First-principles data

r2SCAN meta-GGA predicts that Sr₆ScAl(BO₃)₆ in No. 148 has a unit-cell volume (hexagonal axes, Z = 3) of 1130 Å³.

PET-OMAD-S (machine-learned potential) predicts that Zn2STe in R3m has a unit-cell volume (hexagonal axes, 12 atoms) of 281.8 Å³ and a volume per atom of 23.49 Å³.

r2SCAN meta-GGA gives La₂MgZrO₆ in No. 14 a unit-cell volume of 265.4 Å³ and a number of atoms in the cell of 20.

r2SCAN meta-GGA predicts that CsGeSbBr₆ in No. 149 has a unit-cell volume of 373.3 Å³, a number of formula units Z of 1 and a volume per atom of 41.48 Å³.

EAM (force field) predicts that Ta₃Mo in No. 11 has a unit-cell volume (Z = 2) of 138.9 Å³.

r2SCAN meta-GGA gives Rh3Pt in I4/mmm a unit-cell volume of 112.8 Å³ and a number of formula units Z of 2.

r2SCAN+rVV10 gives GaAlCl₆ in No. 162 a unit-cell volume of 361.4 Å³ and a number of atoms in the cell of 16.

MACE-MPA-0 (machine-learned potential) predicts that Au3In3N2Sb2 in P4mm has a unit-cell volume of 212.1 Å³ and a number of formula units Z of 1.

AM05 gives Hg3NBr3 in Pm a unit-cell volume of 181.5 Å³ and a number of formula units Z of 1.

DFT (PBEsol) predicts that Cd4S3Se in Pm has a unit-cell volume of 205.0 Å³ and a number of formula units Z of 1.

DFT-LDA gives B11 ZrAg in P4/nmm a unit-cell volume (4 atoms) of 75.52 Å³.

PET-OMat-S (machine-learned potential) predicts that BaSn₂Te₃ in No. 15 has a unit-cell volume of 907.7 Å³ and a number of formula units Z of 4.